First-principles data

magnesium sulfide (No. 160) by HISS -> calculated E_gap 5.13 eV